* Mo3S2Se4 [P-3m1]: PBEsol+DMFT γ 8.280 mJ/(mol K²)